r2SCAN+rVV10 with HSE06 band edges gives a tetragonal Ga2Te5 (121)/ReO3-type ScF3 (100) stack a ΔEv (film relative to the substrate) of 5.89 eV and a ΔEc (film relative to the substrate) of -1.41 eV. DFT-r2SCAN predicts that Pd3ScSn [Cmcm, no. 63] has a theoretical density of 9.49 g/cm^3.